{"compound": "Sr2ZnSi2O7", "space_group": "P-421m", "method": "r2SCAN meta-GGA", "unit cell volume [Å³]": 331.0, "number of formula units Z": 2, "volume per atom [Å³]": 13.79}
{"compound": "triclinic NaW3S7", "space_group": "P1, #1", "method": "r2SCAN+rVV10", "unit cell volume [Å³]": 1033, "number of atoms in the cell": 44}